## rock-salt TaC [Fm-3m]
PBEsol + SOC results
highest phonon energy: 85 meV

## tetragonal K₂HgSnSe₄ [I4̄2m]
r2SCAN+rVV10 results
magnetic moment: 0.00 μB per atom

## Cs2Zn(N3)4 [Pca21]
r²SCAN results
field gradient Vzz (Zn): -4.21 ×10²¹ V/m²
field gradient's asymmetry (Zn): 0.93
quadrupole coupling size (Zn): 12.4 MHz
highest NQR line (Zn): 3.32 MHz

## rhombohedral Rb₄Ce₃MnS₈ [R3̄m]
r2SCAN+rVV10 results
magnetisation: 0.15 T
spin polarisation at Fermi level: 33 %

## rhombohedral Ti₂Be₁₇ [R3̄m]
r²SCAN results
absorption of a small sphere in water (400 to 700 nm): 16 μm²/μm³
absorption of a small sphere in water (700 to 1350 nm): 5.6 μm²/μm³

## TiRhPdCu [Pmmm], Ta substituting for Ti, 1 in 8
optPBE-vdW results
remark: doubtful: it includes the strain energy of another functional's geometry
substitution energy: 1.00 eV

## rhombohedral BaZr₄S₈ [R3̄m]
r2SCAN+rVV10 results
interband ε2 (0.5 eV): 3.9
interband ε2 (0.75 eV): 0.70
interband ε2 (1 eV): 0.14
interband ε2 (1.25 eV): 0.02
interband ε2 (1.5 eV): 0.05
interband ε2 (2 eV): 0.12

## rhombohedral KDyS₂ [R3̄m], valence-band holes
HSE results
highest power factor over relaxation time (300 K): 11 ×10¹⁰ W/(m K² s)
highest power factor over relaxation time (600 K): 26 ×10¹⁰ W/(m K² s)
highest power factor over relaxation time (900 K): 45 ×10¹⁰ W/(m K² s)

## monoclinic C₄H₁₆Ga₂MnN₄S₄ [C2/c]
r2SCAN+rVV10 results
quadrupole coupling size (Ga): 9.59 MHz
highest NQR line (Ga): 5.45 MHz

## monoclinic Mg₇Zn₂In₂ [C2/m]
r²SCAN results
mean Bader charge (Mg): 1.24 e
mean Bader charge (Zn): -2.85 e
mean Bader charge (In): -1.51 e

## Tl3Al7S12 [P21]
r²SCAN results
energy above hull: 0.0 meV/atom
cohesive energy: 4.20 eV/atom
density: 3.61 g/cm³
formation energy with spin-orbit coupling: -1.139 eV/atom

## amorphous Si25Se60Te15
r2SCAN+rVV10 results
remark: a learned potential made the glass
harmonic heat capacity (500 K): 0.327 J/(g K)
harmonic heat capacity (600 K): 0.330 J/(g K)

## rhombohedral Ni₃Au₂Al₂ [R3̄m]
r²SCAN results
resistivity times mean free path along worst axis: 9.50 ×10⁻¹⁶ Ω m²

## rhombohedral Hf₂ZrN₂ [R3̄m]
HSE results
formation energy: -1.54 eV per atom

## monoclinic Cu₃MnInSnO₆ [C2]
r2SCAN+U results
remark: the magnetic order is undecided
magnetic moment: 0.00 μB per atom

## hexagonal ErHg₃ [P6₃/mmc]
r²SCAN results
colour CIELAB (L*): 86
colour CIELAB (a*): 3
colour CIELAB (b*): 6
colour CIELAB (C*): 6

## tetragonal MgZr₂Rh [P4mm]
PET-OMAD-S (machine-learned potential) results
bulk modulus: 89 GPa

## cubic IrPt₇ [Fm3̄m]
r²SCAN results
electron-phonon coupling constant λ: 0.643
electrons' mean free path at 300 K: 3.511 nm

## Ni4Zn3Ga2 [C2/m]
r²SCAN results
resistivity times mean free path along worst axis: 14.6 ×10⁻¹⁶ Ω m²

## tetragonal NiMn₂N₂ [I4/mmm]
r²SCAN results
magnetisation: 0.032 T
spin polarisation at Fermi level: 0.0 %

## matlockite-type SrBrF [P4/nmm], at 600 K
r²SCAN results
lattice thermal conductivity: 1.4 W/(m K)
isotopically pure lattice thermal conductivity: 1.4 W/(m K)
lattice thermal conductivity in 100 nm grains: 1.3 W/(m K)
lattice thermal diffusivity: 0.75 mm²/s
isochoric heat capacity: 1.86 MJ/(m³ K)
heat capacity weighted anharmonic linewidth percent of frequency: 6.6

## tetragonal Fe₅Al₄Ge [P4/mmm]
GGA-PBEsol results
bulk modulus: 196 GPa

## Fm-3m PbTe(111) on P-3m1 Mg3Sb2(0001)
r2SCAN+rVV10 results
work of separation: 0.81 J/m²
shortest distance across: 2.74 Å
interface dipole: 0.88 eV

## Zn4B6O12Se [I-43m]
r²SCAN results
formation energy: -2.23 eV per atom

## rhombohedral YSb₅O₁₂ [R3̄m], at 300 kelvin
r²SCAN results
median free path (heat carriers): 1.6 nm
median speed (heat carriers): 2.3 km/s
median lifetime (heat carriers): 0.88 ps

## tetragonal InVO₄ [I4₁/amd]
r²SCAN results
static dielectric constant: 20.3

## Al5As4Sb [I-4], +2.25% uniaxial strain along [001], other dimensions held
PBEsol+D3 results
theoretical band gap: 1.28 eV

## Zr2PdAu3 [P4mm], Ni substituting for Pd, 1 in 4
GGA-PBEsol results
density of states within about 0.4 eV of the Fermi level: 0.420 states/eV per atom

## stannite Ag₂CdGeSe₄(0 0 1) slab, terminated by half a plane of Ag over 2 Se
r2SCAN+rVV10 results
tensile surface stress averaged over directions: 0.2 N/m

## FrCu2Cl3 [Cmcm]
r2SCAN+rVV10 results
electron density of states mass: 0.38 m_e
effective density of conduction states at 300 K: 5.9e+18 per cm³
distance to the next conduction band: 2.07 eV
hole mass: 6.1 m_e
hole density of states mass: 4.8 m_e
effective density of valence states at 300 K: 2.7e+20 per cm³

## ZrSi2 on Si(110), with segregated Al
r²SCAN results
interface energy: 1.21 J/m²

## CsGdO2 [P63/mmc]
MACE-MPA-0 (machine-learned potential) results
lowest optical phonon at the zone centre (negative if imaginary): 34.51 cm⁻¹